First-principles data

## CdCu2SiS4 (Ama2)
r2SCAN results
unit cell volume (32 atoms): 638.6 Å³
volume per atom: 19.96 Å³

## SnRu4Nb3 (R-3m)
r2SCAN results
conventional cell volume (hexagonal axes, 24 atoms): 380.9 Å³

## AlGa2As3 (Imm2)
PBEsol+D3(BJ) results
conventional cell volume (Z = 2): 265.8 Å³
volume per atom: 22.15 Å³

## IrLaAs (I41md)
r2SCAN results
unit cell volume (Z = 4): 265.9 Å³

## Ca2MgNBi (P4/mmm)
PBEsol results
unit cell volume (5 atoms): 104.0 Å³

## RbAg3Au2 (Cmcm)
r2SCAN results
unit cell volume: 577.0 Å³
number of atoms in the cell: 24

## CuFeCl4 (P-42c)
r2SCAN+rVV10 results
cell volume (Z = 2): 279.7 Å³
volume per atom: 23.31 Å³

## Li6NBr3 (P-3m1)
r2SCAN results
volume of the unit cell (Z = 1): 161.0 Å³